NaAgAl2S4 (space group I-4) | DFT-r2SCAN (remark: doubtful: two programs disagree under PBEsol) | cell volume 351.1 Å³ | number of formula units Z 2 | volume per atom 21.94 Å³
CoAgTe4 (space group No. 10) | SevenNet-0 (machine-learned potential) | cell volume 160.6 Å³ | number of formula units Z 1
Sc3GaO (space group No. 221) | MACE-MPA-0 (machine-learned potential) | cell volume (5 atoms) 83.73 Å³ | volume per atom 16.75 Å³
HoAuSn (space group No. 216) | MACE-MPA-0 (machine-learned potential) | cell volume (12 atoms) 302.0 Å³
HfMnRhNi (space group No. 216) | DFT-PBEsol | cell volume 231.4 Å³ | number of formula units Z 4 | volume per atom 14.46 Å³
Cd5HgSe3Te3 (space group No. 8) | DFT (LDA) | cell volume (24 atoms) 733.8 Å³
Zr2BiAs (space group No. 194) | DFT-r2SCAN | cell volume (Z = 2) 185.0 Å³ | volume per atom 23.13 Å³
BaSn3Pd (space group I4mm) | DFT-HSE06 | cell volume (Z = 2) 271.2 Å³ | volume per atom 27.12 Å³